Calculated properties

ThCr2Si2-type BaPd₂As₂ was studied in DFT (PBEsol), where its volume equals 20.6 Å³ per atom.
Within r²SCAN+rVV10, InSnO₃F (Amm2) is found to have a density of 6.50 g/cm³, an energy above competing phases of 70 meV/atom and a cohesive energy of 4.68 eV/atom.
Within DFT (PBE), a neutral As vacancy (site 2 of 5) in Ga3Al3As5Sb (P1) (24-atom cell, from the pure elements) (remark: doubtful) is found to have a formation energy of 3.27 eV.
Sr₂NiCu₃Ga₂ (R3m) (wavelength: 633, thickness: 10) was studied in r²SCAN+rVV10, where its least plasma energy over polarisations equals 2.06 eV, its ratio of the second-greatest to the greatest of the three principal plasma energies equals 1, its reflectance at 633 nm equals 62 %, its plasmonic quality −ε1/ε2 at 633 nm equals 0.81, its lightness L* equals 79 and its redness a* equals 3.
Within PBE+D3, zinc oxide (F4̄3m) (+1.2% biaxial strain in the (001) plane) is found to have a lowest optical phonon at the zone centre (negative if imaginary) of 386.8 cm⁻¹.
ScTi3N5 (Cm) was studied in evGW0 from r²SCAN, where its least direct gap by evGW0 equals 2.73 eV.
manganese ferrite (Imma) was studied in r²SCAN+U, where its net magnetic moment equals 2.14 μB per atom. Measurements on MnFe2O4 (spinel, Fd-3m) find a saturation moment per atom of 0.643 μB.
Within DFT (PBE), TaNb₂Si₆ (C222) is found to have a formation energy of -0.53 eV per atom.